Simulation summary

According to r2SCAN, with faces that a learned potential relaxed and DFT didn't, LiV2F6 (space group P42/mnm) has a formation energy of a 5 nm nanoparticle from MLIP-relaxed slabs (no DFT relaxation) of -3.163 eV atom⁻¹.
According to r2SCAN, Sr2Ca2Zn3Si5 (space group P-6m2) has an absolute value of the nuclear quadrupole coupling constant of calcium of 0.185 MHz and a frequency of the uppermost Ca NQR line of 0.040 MHz.